Calculated properties

MACE-MPA-0 (machine-learned potential) gives YNi₂Ge (P6₃/mmc) a unit-cell volume of 132.8 Å³ and a number of atoms in the cell of 8. r2SCAN+rVV10 predicts that Li₃LaI₆ (C2/m) has a conventional cell volume of 696.6 Å³ and a number of atoms in the cell of 20. GGA-PBEsol gives SrZnTi₂N₄ (P4mm) a volume of the conventional unit cell of 105.7 Å³ and a number of atoms in the cell of 8. r²SCAN gives Rb₂NiF₆ (Fm3̄m) a cell volume of 594.0 Å³ and a number of atoms in the cell of 36. HSE predicts that Rb₂ZrBr₆ (Fm3̄m) has a cell volume V of 1299 Å³ and a number of formula units Z of 4. vdW-DF3-opt2 predicts that cubic CaZrO3 (Pm-3m) has a volume of the unit cell (Z = 1) of 69.50 Å³. rev-vdW-DF2 predicts that NbTe₃ (P2₁/m) has a unit cell volume of 216.7 Å³, a number of atoms in the cell of 8 and a volume per atom of 27.09 Å³. r²SCAN predicts that ordered W₁.₅Mo₁.₅Al (R32) has a unit cell volume (hexagonal axes) of 366.0 Å³, a number of atoms in the cell of 24 and a volume per atom of 15.25 Å³.